First-principles data

Task: estimate the r2SCAN result for Ba2Pd6CuP (R-3m).
Answer: electronic DOS at the Fermi energy 0.16 per eV per atom

Task: estimate the r2SCAN result for Cu2Au4Zn3 (C2/m).
Answer: electronic DOS at the Fermi energy 0.27 per eV per atom

Q: What does r2SCAN give for RhPd2Zn3 (P4/mmm)?
A: The electronic DOS at the Fermi energy is 0.21 per eV per atom.

Task: estimate the r2SCAN result for Zr2MoZn (P4/mmm).
Answer: electronic DOS at the Fermi energy 0.91 per eV per atom

Q: What does r2SCAN give for V3CP (Pnma)?
A: The electronic DOS at the Fermi energy is 0.65 per eV per atom.

Q: What does r2SCAN give for LiMgPtSn (F-43m)?
A: The electronic DOS at the Fermi energy is 0.26 per eV per atom.

Task: estimate the r2SCAN result for BaMg2PtSi (I4mm).
Answer: electronic DOS at the Fermi energy 0.40 per eV per atom

Task: estimate the r2SCAN result for Ca2Pd2Ge (Fdd2).
Answer: electronic DOS at the Fermi energy 0.23 per eV per atom

Task: estimate the r2SCAN result for ordered Hf0.5Zr0.5Si (Pmn2_1).
Answer: electronic DOS at the Fermi energy 0.21 per eV per atom

Task: estimate the r2SCAN result for NiPd4Au2 (Cmmm).
Answer: electronic DOS at the Fermi energy 0.60 per eV per atom

Task: estimate the r2SCAN result for YPbSn (Cmcm).
Answer: electronic DOS at the Fermi energy 0.42 per eV per atom

Q: What does r2SCAN give for CaPd2AsP (I4mm)?
A: The electronic DOS at the Fermi energy is 0.37 per eV per atom.

Task: estimate the r2SCAN result for La4AuGa12 (Im-3m).
Answer: electronic DOS at the Fermi energy 0.33 per eV per atom

Task: estimate the r2SCAN result for YRuGa (Pnma).
Answer: electronic DOS at the Fermi energy 0.71 per eV per atom

Task: estimate the r2SCAN result for Mg6Au5Ge (Cmmm).
Answer: electronic DOS at the Fermi energy 0.29 per eV per atom

Task: estimate the r2SCAN result for YVRu2 (P4/mmm).
Answer: electronic DOS at the Fermi energy 0.65 per eV per atom